Computed values

1. MnCrIr6 (P-6m2): PBEsol+DMFT electronic heat capacity coefficient γ 38.920 mJ/(mol K²)
2. ZnNiCoHf (F-43m): PBEsol+DMFT electronic heat capacity coefficient γ 9.676 mJ/(mol K²)
3. GaNiTa (P-62m): PBEsol+DMFT electronic heat capacity coefficient γ 3.789 mJ/(mol K²)
4. CoRuZrGe (P-43m): PBEsol+DMFT electronic heat capacity coefficient γ 15.328 mJ/(mol K²)
5. Ni4PdW (F-43m): PBEsol+DMFT electronic heat capacity coefficient γ 13.806 mJ/(mol K²)
6. WTi2S6 (P-6m2), on the lattice of WMo2S6: PBEsol+DMFT electronic heat capacity coefficient γ 1.773 mJ/(mol K²)
7. Al5Ni6Ge (Cmmm): PBEsol+DMFT electronic heat capacity coefficient γ 10.86 mJ/(mol K²)
8. ordered W0.75Mo0.25Ta2 (Immm): PBEsol+DMFT electronic heat capacity coefficient γ 6.543 mJ/(mol K²)
9. SnAl2Fe3 (P-3m1): PBEsol+DMFT electronic heat capacity coefficient γ 31.038 mJ/(mol K²)
10. BaCu3O4 (Cmmm): PBEsol+DMFT electronic heat capacity coefficient γ 24.184 mJ/(mol K²)
11. GaNiLa2 (Amm2): PBEsol+DMFT electronic heat capacity coefficient γ 12.512 mJ/(mol K²)
12. Mo4W3Ta4 (C2/m), (100) face, slab thickness = 14.3 Å: PBEsol+DMFT electronic heat capacity coefficient γ 18.80 mJ/(mol K²)
13. Ni2ZrP2 (I4/mmm), +0.5% isotropic strain within the (100) plane: PBEsol+DMFT electronic heat capacity coefficient γ 4.560 mJ/(mol K²)
14. CoMnLaP2 (I-4m2): PBEsol+DMFT electronic heat capacity coefficient γ 8.840 mJ/(mol K²)
15. Ti2PdIn (P4/mmm): PBEsol+DMFT electronic heat capacity coefficient γ 13.492 mJ/(mol K²)
16. AgNb2C (R-3m): PBEsol+DMFT electronic heat capacity coefficient γ 4.800 mJ/(mol K²)
17. Fe (iron) (Fm-3m), strained +3.6% in shear between [001] and [110]: PBEsol+DMFT electronic heat capacity coefficient γ 7.301 mJ/(mol K²) [experiment: unstrained Fe (Im-3m): Sommerfeld coefficient = 5.0208 mJ/(mol K²)]
18. HfTaNb (Imma): PBEsol+DMFT electronic heat capacity coefficient γ 14.490 mJ/(mol K²)
19. Ti2Co7, (001) film, about 12 Å thick, with Ir for the outermost Co: PBEsol+DMFT electronic heat capacity coefficient γ 53.442 mJ/(mol K²)
20. VHf3Te8 (R-3m): PBEsol+DMFT electronic heat capacity coefficient γ 46.25 mJ/(mol K²)
21. InAu5PdSb (Amm2): PBEsol+DMFT electronic heat capacity coefficient γ 5.568 mJ/(mol K²)
22. Ta3Nb5 (P4/mmm), (110) surface, 4.6 Å film: PBEsol+DMFT electronic heat capacity coefficient γ 25.520 mJ/(mol K²)
23. MnTa4 (P-1): PBEsol+DMFT electronic heat capacity coefficient γ 10.510 mJ/(mol K²)
24. Ag2CuInS4 (I-42m), +1.6% biaxial strain in the (001) plane, other dimensions held: PBEsol+DMFT electronic heat capacity coefficient γ 17.656 mJ/(mol K²)
25. V2MnS6 (C2/m): PBEsol+DMFT electronic heat capacity coefficient γ 29.088 mJ/(mol K²)
26. MoWZr2S8 (P3m1): PBEsol+DMFT electronic heat capacity coefficient γ 4.18 mJ/(mol K²)
27. Pd3TeSe5 (R3): PBEsol+DMFT electronic heat capacity coefficient γ 9.153 mJ/(mol K²)
28. TiTaSb (I4/mmm): PBEsol+DMFT electronic heat capacity coefficient γ 5.001 mJ/(mol K²)
29. SnPtPd2 (P4/mmm): PBEsol+DMFT electronic heat capacity coefficient γ 1.828 mJ/(mol K²)
30. Ti4MoCu3 (P4/mmm), -2.4% uniaxial strain along [100]: PBEsol+DMFT electronic heat capacity coefficient γ 45.544 mJ/(mol K²)
31. Cr3Mo3W6C7N5 (P1): PBEsol+DMFT electronic heat capacity coefficient γ 21.26 mJ/(mol K²)
32. FeSrN2 (Cmce), +0.75% isotropic strain within the (100) plane: PBEsol+DMFT electronic heat capacity coefficient γ 12.748 mJ/(mol K²)